DFT results

According to r2SCAN + SOC, RhFe4 in R-3m, rhombohedral has a magnetic anisotropy energy of -0.018 meV per magnetic atom and a spin magnetisation of 2.30 T. In the lab, Fe0.8Rh0.2 (alloy) shows a saturation moment per atom of 2.42 μB.
At the r2SCAN + SOC level, RhNi2 in Immm, orthorhombic shows a magnetic anisotropy energy of 0.059 meV per magnetic atom, a magnetic anisotropy field of 2.3 T, a magnetic hardness parameter of 1.15, a bound on the energy product of 149 kJ/m³ and a spin magnetisation of 0.87 T.